Computed values

[PBEsol] silver tetracyanoborate (AgBC4N4) (P-43m), -0.8% uniaxial strain along [001] (remark: doubtful): hole eff. mass (directional harmonic avg.) = 3.909 m0
[mBEEF] AsC2Mn4Ni (P-6m2), +1.6% biaxial strain in the (11-20) plane: magnetic moment = 1.28 Bohr magnetons per atom
[r2SCAN+U] calcium manganite (CaMnO3) (P6322): principal EFG component V_zz at the Ca site = 0.60 ×10²¹ V/m², Ca quadrupolar asymmetry parameter η_Q = 0.00, size of the Ca NMR quadrupolar coupling C_Q = 0.592 MHz, highest-frequency Ca NQR line = 0.127 MHz, principal EFG component V_zz at the Mn site = -2.00 ×10²¹ V/m², Mn quadrupolar asymmetry parameter η_Q = 0.00
[r2SCAN+D3(BJ)] AgIrS2 (P-3m1): frequency of the lowest Γ-point optical mode (negative values denote imaginary frequencies) = 18.12 cm⁻¹
[r²SCAN] melilite-type Eu2MgO7Si2: vibrational free energy at 50 K = 78 meV atom⁻¹, vibrational free energy at 100 K = 76 meV atom⁻¹, vibrational free energy at 200 K = 66 meV atom⁻¹, vibrational free energy at 298 K = 49 meV atom⁻¹, vibrational free energy at 600 K = -38 meV atom⁻¹, vibrational free energy at 1000 K = -205 meV atom⁻¹
[PBEsol] Zr4Pt4SnGeSi2 (Pm), +2.4% uniaxial strain along [001]: hole eff. mass (directional harmonic avg.) = 0.456 m0, energy relative to the unstrained structure = 6.207 meV atom⁻¹, uniaxial stress (+ tensile, − compressive) = 4.243 GPa
[MACE-MPA-0 (machine-learned potential)] AgCuGeTe4Zn (I-4), -1.5% biaxial strain in the (001) plane (remark: without LO-TO splitting): maximum zone-center phonon frequency (no LO-TO splitting) = 194 cm⁻¹
[r2SCAN+rVV10] (10-11)-oriented Ba3OS2 surface (P-3m1), top layer half a layer of Ba, then S, Ba and O, from the bulk band edges: surface ionization energy = 3.89 eV
[r2SCAN+rVV10] Cu2WSe4 (I-42m): calculated density = 6.33 g/cc, ΔE vs. competing phases = 6 meV atom⁻¹, atomisation energy per atom = 4.29 eV per atom
[r2SCAN with spin–orbit coupling] Cd2Hg2MgSe5 (I-4m2), p-type carriers (remark: The undoped crystal's own electrons and holes change the coefficient by 10 μV/K or more up to 10¹⁸ per cm³ at 600 K and up to 10¹⁹ at 900 K, and the second set's often at heavier doping and lower temperature too. Those values, of which some even have their sign reversed, hang on the gap, and on giving electrons and holes the same relaxation time. r2SCAN usually makes a gap too narrow. HSE06 gives these bands a gap of 0.87 eV): maximum power factor per unit relaxation time (PF/τ) at 300 K = 6.4 ×10¹⁰ W/(m K² s), maximum power factor per unit relaxation time (PF/τ) at 600 K = 17 ×10¹⁰ W/(m K² s), maximum power factor per unit relaxation time (PF/τ) at 900 K = 29 ×10¹⁰ W/(m K² s)
[PBEsol] La2TaNb3Ru6 (I4mm): transverse acoustic velocity v_T in polycrystalline form = 2.339 km s⁻¹, Debye temperature from elastic wave velocities = 300.5 K
[r²SCAN] Sc3Ni7Si4 (C2/m): interband imaginary permittivity ε″ at 3 eV = 12, interband imaginary permittivity ε″ at 5 eV = 7.7
[r²SCAN] Al2Cr3NiS8 (R3m): bulk modulus B = 95 GPa
[r²SCAN] Fe9Sc2Y (R-3m) (remark: metallic, and in good metals electrons carry most of the heat): B/G ratio = 1.82, longitudinal wave velocity = 5.60 km s⁻¹, v_t = 3.15 km s⁻¹, mean sound speed = 3.51 km s⁻¹, Debye temp. = 426 K, theoretical minimum κ_L = 1.1 W/mK
[r²SCAN] B6Co21Sc2 (Fm-3m): average on-site IFC (Sc) = 161 N/m, average on-site IFC (Co) = 173 N/m, average on-site IFC (B) = 158 N/m
[r2SCAN+rVV10] cubic CdSe(100)/tetragonal InGaAs2(001) [zincblende (100)] stack, lattice match 4 (remark: not checked against measurements): band offset VBM(CdSe) − VBM(InGaAs2) = -0.60 eV, band offset CBM(CdSe) − CBM(InGaAs2) = 0.08 eV
[r²SCAN] CaMg2Ni9 (R-3m): average Bader volume of Ca = 11.8 Å³, average Bader volume of Mg = 5.8 Å³, average Bader volume of Ni = 14.8 Å³
[r²SCAN] Cu2Zn0.5Fe0.5SnS4 (I-42m), random substitutional alloy: heat of mixing = -0.4 meV atom⁻¹, regular solution parameter Ω = -0.014 eV per shared site, net spin magnetic moment per atom = 0.00 Bohr magnetons per atom, calculated density = 4.57 g/cc, relative excess volume V^E/V_Vegard = -0.1 %
[r²SCAN] Ge2Nb8PdSb4 (I-42m): interband imaginary permittivity ε″ at 3 eV = 16, interband imaginary permittivity ε″ at 5 eV = 11
[r2SCAN+U] nickel tantalate (NiTa2O6) (P42/mnm): calculated density = 8.41 g/cc, ΔE vs. competing phases = -35 meV atom⁻¹
[r2SCAN and r2SCAN+rVV10] ordered Cd0.5Zn0.5Te (Cm): max. EO coefficient r_ij = 4.95 pm/V, maximum electro-optic figure of merit n³r = 104 pm/V, maximum electro-optic figure of merit n³r/ε (ε along the field) = 9.86 pm/V
[r²SCAN] AsLaO3 (P21/c), at 300 K: median group velocity of heat-carrying phonons along the direction of highest thermal conductivity = 2.3 km s⁻¹, τ_median of heat carriers along the axis of largest κ = 13 ps
[Eliashberg theory (on r2SCAN's linear response, with PBEsol's spin-orbit correction)] C2TaZr (R-3m): γ (r2SCAN, with SOC correction if any) = 4.09 mJ/(mol K²), superconducting transition temperature from anisotropic Eliashberg theory in r2SCAN, including any correction for spin-orbit coupling = 4.6 K, λ = 0.59, isotropic Eliashberg T_c = 4.4 K, spread of the SC gap Δ(k) over the FS (r2SCAN, incl. any SOC correction) = 30 %, r2SCAN London penetration depth λ_L in the clean limit, including any SOC correction = 40 nm
[r2SCAN+rVV10] monoclinic YNbO4(22-1) deposited on rhombohedral Sb2Te3(0001), lattice match 2: ideal work of separation (W_sep) = 0.368 J m⁻², minimum interfacial distance = 2.84 Å, interfacial dipole = 0.289 eV